{"compound": "Rb2BeSnTe4", "space_group": "Fddd", "method": "r²SCAN+rVV10", "volume of the conventional unit cell [Å³]": 2419, "number of atoms in the cell": 64}
{"compound": "Mn3PtPd2", "space_group": "No. 123", "method": "PBEsol", "remark": "not the ground state", "volume of the conventional unit cell [Å³]": 86.58, "number of atoms in the cell": 6, "volume per atom [Å³]": 14.43}
{"compound": "Ta5Ge3", "space_group": "No. 140", "method": "vdW-DF-cx", "volume of the conventional unit cell [Å³]": 522.6, "number of formula units Z": 4}
{"compound": "L10 MnNi", "space_group": "No. 123", "method": "HSE06", "volume of the conventional unit cell [Å³]": 25.73, "number of formula units Z": 1}
{"compound": "Zn2HgSe3", "space_group": "No. 24", "method": "LDA", "volume of the conventional unit cell (Z = 4) [Å³]": 511.6}
{"compound": "TaB12", "space_group": "No. 225", "method": "PBEsol", "volume of the conventional unit cell [Å³]": 389.7, "number of formula units Z": 4}
{"compound": "SnGe2C4Si", "space_group": "No. 82", "method": "PBEsol", "volume of the conventional unit cell [Å³]": 199.0, "number of atoms in the cell": 16}
{"compound": "Al2WMo", "space_group": "No. 99", "method": "PBEsol", "volume of the conventional unit cell (4 atoms) [Å³]": 60.52, "volume per atom [Å³]": 15.13}
{"compound": "ScHf4In", "space_group": "No. 65", "method": "r²SCAN", "volume of the conventional unit cell [Å³]": 269.5, "number of formula units Z": 2}
{"compound": "SrCaNCl", "space_group": "No. 160", "method": "r²SCAN", "volume of the conventional unit cell (hexagonal axes, 12 atoms) [Å³]": 250.9, "volume per atom [Å³]": 20.91}
{"compound": "MgCdSe2", "space_group": "P4/mmm", "method": "SevenNet-0 (machine-learned potential)", "volume of the conventional unit cell [Å³]": 90.24, "number of atoms in the cell": 4}
{"compound": "Ta4W", "space_group": "No. 87", "method": "r²SCAN", "volume of the conventional unit cell [Å³]": 175.8, "number of formula units Z": 2, "volume per atom [Å³]": 17.58}
{"compound": "Y6CoIn2", "space_group": "No. 225", "method": "r²SCAN", "volume of the conventional unit cell (Z = 4) [Å³]": 1015, "volume per atom [Å³]": 28.20}
{"compound": "ThCo", "space_group": "No. 141", "method": "r²SCAN", "volume of the conventional unit cell [Å³]": 326.9, "number of atoms in the cell": 16}
{"compound": "Li2HgSiSe3Te", "space_group": "No. 8", "method": "PET-OMat-S (machine-learned potential)", "volume of the conventional unit cell [Å³]": 419.5, "number of formula units Z": 2}
{"compound": "ZnCd4Se5", "space_group": "Cm", "method": "PET-OMAD-S (machine-learned potential)", "volume of the conventional unit cell [Å³]": 539.3, "number of formula units Z": 2}
{"compound": "IrSi2As3", "space_group": "P21/m", "method": "r²SCAN", "volume of the conventional unit cell [Å³]": 237.2, "number of formula units Z": 2, "volume per atom [Å³]": 19.77}
{"compound": "CaPb4(PO4)3(OH)", "space_group": "No. 143", "method": "r²SCAN", "volume of the conventional unit cell [Å³]": 611.6, "number of atoms in the cell": 44}
{"compound": "TaZr2Mn", "space_group": "Immm", "method": "TM", "volume of the conventional unit cell [Å³]": 143.3, "number of atoms in the cell": 8}
{"compound": "La6Te3SeS2", "space_group": "No. 12", "method": "r²SCAN+rVV10", "volume of the conventional unit cell (Z = 2) [Å³]": 715.9}
{"compound": "Hg2ZnS2Se", "space_group": "No. 119", "method": "LDA", "volume of the conventional unit cell (12 atoms) [Å³]": 281.1, "volume per atom [Å³]": 23.42}
{"compound": "In3PAsSb", "space_group": "Imm2", "method": "PET-MAD-S 1.6 (machine-learned potential)", "volume of the conventional unit cell [Å³]": 354.0, "number of formula units Z": 2}
{"compound": "In2AlPSb2", "space_group": "Imm2", "method": "r²SCAN", "volume of the conventional unit cell [Å³]": 356.7, "number of atoms in the cell": 12}
{"compound": "InAlS2", "space_group": "No. 9", "method": "r²SCAN+rVV10", "volume of the conventional unit cell [Å³]": 1577, "number of formula units Z": 16}